DFT results

formula	symmetry	system	method	remark	result
barium pentafluoroaluminate	C2/c, monoclinic	-	r2SCAN	-	shortest Al–F bond length 1.78 angstrom; shortest Ba–F bond length 2.69 angstrom
Rb4CdBr6	R-3c, rhombohedral	(01-12) surface plane, top layer Br, then 2 Rb, from the bulk band edges	r2SCAN+rVV10	-	conduction band minimum below the vacuum level 2.99 eV
CuFe(NO)(CN)5	I4mm, tetragonal	-	r2SCAN	-	shortest O–N bond length 1.13 angstrom; shortest C–N bond length 1.15 angstrom; shortest Fe–N bond length 1.64 angstrom; shortest Cu–N bond length 1.96 angstrom
Ti2AgN	Cmcm, orthorhombic	-	r2SCAN	-	volume-specific absorption cross-section σ_abs/V of a small sphere in H₂O (400–700 nm) 18 μm²/μm³; volume-specific absorption cross-section σ_abs/V of a small sphere in H₂O (700–1350 nm) 4.7 μm²/μm³
Ag2GaBS4	I-4, tetragonal	-	r2SCAN+rVV10	-	formation enthalpy -0.48 eV per atom
cubic trisodium hexahydroaluminate	-	-	r2SCAN	-	electron effective mass for density of states calculations 0.42 m₀; 300 K effective density of conduction-band states NC 6.7e+18 per cm³; energy distance from the lowest conduction band to the next 1.40 eV; effective mass (holes) 1.1 m₀; DOS effective mass m*_DOS (holes) 2.6 m₀; 300 K effective density of valence-band states NV 1e+20 per cm³
Ba2LaTaO6	R-3, rhombohedral	-	PBEsol	-	formation enthalpy -3.17 eV per atom
YFe2Ge2	I4/mmm, tetragonal	-	r2SCAN	-	one-dimensional r.m.s. amplitude of vibration of yttrium atoms at 0 K 0.038 angstrom; one-dimensional r.m.s. amplitude of vibration of iron atoms at 0 K 0.043 angstrom; one-dimensional r.m.s. amplitude of vibration of germanium atoms at 0 K 0.039 angstrom
La2PN4	Pnma, orthorhombic	-	HSE06	-	calculated single-spin-channel band gap 3.65 eV
Hf3C2Sb	P63/mmc, hexagonal	neutral C self-interstitial, supercell of 36 atoms	optB88-vdW	-	N(E) within ~0.4 eV of EF 0.308 states/eV per atom
BaBi2O4	C2/m, monoclinic	holes in the valence band	HSE06 with spin–orbit coupling	-	Seebeck coefficient α for a doping density of 1e+18/cm³ at 900 K 783 μV/K; Seebeck coefficient α for a doping density of 1e+19/cm³ at 900 K 584 μV/K; Seebeck coefficient α for a doping density of 1e+20/cm³ at 900 K 386 μV/K; Seebeck coefficient α for a doping density of 1e+21/cm³ at 900 K 185 μV/K
Nb2Ir2InSb	I-42d, tetragonal	-	HSE06 with spin–orbit coupling	-	undoped Seebeck coefficient at 600 K -134 μV/K; undoped Seebeck coefficient at 900 K -152 μV/K
SrRhTeO6	P-31c	-	r2SCAN	-	Rh-site μ_spin magnitude (incl. SOC) 0.51 Bohr magnetons; net spin magnetisation including spin-orbit coupling 0.99 μB per formula unit
SrAs	P-62m, hexagonal	-	r2SCAN with spin–orbit coupling	The undoped crystal's own electrons and holes change the coefficient by 10 μV/K or more up to 10¹⁸ per cm³ at 300 K, up to 10¹⁹ at 600 K and up to 10²⁰ at 900 K, and the second set's often at heavier doping and lower temperature too. Those values, of which some even have their sign reversed, hang on the gap, and on giving electrons and holes the same relaxation time. r2SCAN usually makes a gap too narrow. HSE06 gives these bands a gap of 0.55 eV	undoped electrical conductivity over relaxation time along the a axis at 300 K 0.0041 ×10¹⁸ per Ω m s; undoped electrical conductivity over relaxation time along the a axis at 600 K 0.13 ×10¹⁸ per Ω m s; undoped electrical conductivity over relaxation time along the a axis at 900 K 0.51 ×10¹⁸ per Ω m s; intrinsic σ/τ along c at 300 K 0.026 ×10¹⁸ per Ω m s; intrinsic σ/τ along c at 600 K 0.92 ×10¹⁸ per Ω m s; intrinsic σ/τ along c at 900 K 4.2 ×10¹⁸ per Ω m s
ordered CuIn0.5Ga0.5O2	R-3m, rhombohedral	superlattice, 2/2 stacking	r2SCAN	doubtful	hole effective mass (harmonic mean over directions) 3.020 m₀
amorphous Ti58La22Ge20 oxide	-	-	r2SCAN+rVV10	a learned potential made the glass	density ρ 4.672 g/cm³; E-modulus 100.525 GPa; mean coordination of the cations 5.805; average nearest-neighbor bond length 2.083 angstrom; ΔEf -3.126 eV per atom
amorphous Hf82Mg10La8 oxide	-	-	r2SCAN+rVV10	a learned potential made the glass	isochoric specific heat capacity from harmonic phonons at 100 K 0.121 J/g·K; isochoric specific heat capacity from harmonic phonons at 150 K 0.180 J/g·K; isochoric specific heat capacity from harmonic phonons at 200 K 0.227 J/g·K; isochoric specific heat capacity from harmonic phonons at 250 K 0.262 J/g·K; isochoric specific heat capacity from harmonic phonons at 300 K 0.287 J/g·K; isochoric specific heat capacity from harmonic phonons at 400 K 0.319 J/g·K
CaVOSe2	C2/m, monoclinic	-	r2SCAN	-	magnitude of e²qQ/h at the O site 0.905 MHz; position of the highest-frequency peak in the oxygen NQR spectrum 0.272 MHz
Ti5Mn7	P-3m1, trigonal	-	r2SCAN	-	density ρ 6.02 g/cm³; cohesive energy per atom 3.93 eV per atom; density of states at the Fermi level 0.65 per eV per atom
Pb2ZrTiO6	Pm	-	r2SCAN shifted to the HSE06 gap	-	direct absorption onset at α = 1 μm⁻¹ 4.10 eV; calculated excess of the optical onset over the energy gap 0.60 eV; direct absorption onset at α = 10 μm⁻¹ 4.53 eV; optical absorption coefficient for vertical transitions at a wavelength of 589 nm 0.00 per μm; theoretical maximum power conversion efficiency of a 0.5 μm thick solar cell from direct absorption 0.1 %
LiZn3F8	Cm	-	r2SCAN	-	per-atom electron population of the occupied Zn(3d) states 9.8; barycentre of the filled part of the Zn 3d band referenced to the Fermi energy -3.70 eV; per-atom electron population of the occupied F(2p) states 5.7; barycentre of the filled part of the F 2p band referenced to the Fermi energy -2.37 eV
K2VBr2Cl4	I4/m, tetragonal	-	r2SCAN+U+rVV10	-	electron effective mass for density of states calculations 2.0 m₀; 300 K effective density of conduction-band states NC 7.1e+19 per cm³; energy separation to the next conduction band of the same spin 0.00 eV; energy separation to the opposite-spin conduction band minimum 0.84 eV; effective mass (holes) 3.2 m₀; DOS effective mass m*_DOS (holes) 2.0 m₀
BaSi6ON8	Imm2, orthorhombic	vacancy on the Si sublattice, crystallographic site 4d, (x, y, z) = (0, 0.34, 0.46)	r2SCAN with HSE06 band edges	-	transition level (4-/3-) above Ev 2.91 eV; transition level (4-/3-) below Ec 2.71 eV
YAuCuSi2	I-4m2, tetragonal	-	HSE06	-	lowest Γ-point phonon frequency excluding acoustic modes (imaginary reported as negative) 96.92 cm⁻¹